[DFT-HSE06] Ag2ZnGeSeS3 (Cm): energy of mixing from Ag2ZnGeS4 and Ag2ZnGeSe4 in the I-42m structure = 2.986 meV/atom